DFT results

Q: What does DFT-r2SCAN give for OsV [Pm-3m, no. 221]?
A: The energy above the hull (EAH) is 13 meV per atom, the atomization energy per atom is 6.72 eV per atom, the electronic DOS g(E_F) is 0.76 per eV per atom, the band-structure Sommerfeld coefficient γ_band is 3.60 mJ/(mol K²), the D_calc is 14.69 g/cc and the formation energy per atom including spin-orbit coupling is -0.319 eV per atom.

Task: estimate the DFT-r2SCAN result for Al3ZnY3Si2 [P-62m, no. 189].
Answer: energy above the hull (EAH) 18 meV per atom, atomization energy per atom 4.41 eV per atom, electronic DOS g(E_F) 0.38 per eV per atom, band-structure Sommerfeld coefficient γ_band 8.01 mJ/(mol K²) and D_calc 4.43 g/cc

Q: What does DFT-r2SCAN give for Mn4ScGe6 [I-42m, no. 121]?
A: The energy above the hull (EAH) is 219 meV per atom, the atomization energy per atom is 3.72 eV per atom, the electronic DOS g(E_F) is 0.27 per eV per atom, the band-structure Sommerfeld coefficient γ_band is 7.2 mJ/(mol K²) and the D_calc is 6.55 g/cc.

As measured, SnTi3 (P63/mmc) has a density of 6 g/cm³.
Task: estimate the DFT-r2SCAN result for SnTi3 [I4/mmm, no. 139].
Answer: energy above the hull (EAH) 27 meV per atom, electronic DOS g(E_F) 0.64 per eV per atom, band-structure Sommerfeld coefficient γ_band 6.08 mJ/(mol K²), D_calc 5.99 g/cc and formation energy per atom including spin-orbit coupling -0.317 eV per atom